Computed values

ScCo2Sn in Fm-3m, +1.5% biaxial strain in the (001) plane by PBEsol+DMFT -> Sommerfeld coefficient γ 32.096 mJ/(mol K²)
RuPt in Pmmn, orthorhombic by PBEsol+DMFT -> Sommerfeld coefficient γ 4.996 mJ/(mol K²)
CoNi3Se4 in P-43m by PBEsol+DMFT -> Sommerfeld coefficient γ 28.624 mJ/(mol K²)
Co4Al3Si in P4/mmm, tetragonal, under 10 GPa pressure by PBEsol+DMFT -> Sommerfeld coefficient γ 19.712 mJ/(mol K²)